| Formula | Symmetry | Theory | Computed change in the smallest direct energy gap per unit volumetric strain [eV] | Bulk modulus of elasticity [GPa] |
|---|---|---|---|---|
| magnesium mercury telluride MgHgTe2 | P3m1 | r2SCAN+rVV10 | -2.12 | 38.4 |